BaPd2In (Pmmn), (001) surface
functional: DFT (LDA)
γ_surf: 0.50 J/m2

rutile rhodium dioxide(101) surface, O termination above Rh
functional: DFT-r2SCAN
γ_surf: 1.74 J/m2

zirconium monogermanide(010) surface (#63)
functional: DFT-r2SCAN
γ_surf: 1.18 J/m2

Y3Zn2Al(0001) surface (#164)
functional: r2SCAN+rVV10
γ_surf: 1.41 J/m2

Y5HfN6(010) surface (#12), Y2N2 termination above YHfN2
functional: DFT-r2SCAN
γ_surf: 2.16 J/m2

K2IrO4 (C2/m), (001) surface, 11.6 Å film
functional: DFT-HSE06
remark: doubtful: it includes the strain energy of another functional's geometry
γ_surf: 0.35 J/m2

SbTe5(11-23) surface (#166)
functional: r2SCAN+rVV10
γ_surf: 0.32 J/m2

BaAg3Al2(001) surface (#63), a half-occupied layer of Al termination above BaAg3
functional: DFT-r2SCAN
γ_surf: 0.97 J/m2

LiCu6(3-2-12) surface (#148)
functional: DFT-r2SCAN
γ_surf: 1.48 J/m2

KBaHg6(031) surface (#38)
functional: DFT-r2SCAN
γ_surf: 0.33 J/m2

SnSb2(201) surface (#123)
functional: r2SCAN+rVV10
γ_surf: 0.53 J/m2

Ca6VO8(210) surface (#225)
functional: DFT-r2SCAN
γ_surf: 1.11 J/m2

Sc2ZnAl3(102) surface (#69)
functional: DFT-r2SCAN
γ_surf: 1.33 J/m2

Sr3Pd2Cu4As6(109) surface (#119)
functional: DFT-r2SCAN
γ_surf: 0.54 J/m2

beta-aluminum titanate(011) surface
functional: DFT-r2SCAN
γ_surf: 0.98 J/m2

MnAl3(120) surface (#2)
functional: DFT-r2SCAN
γ_surf: 1.24 J/m2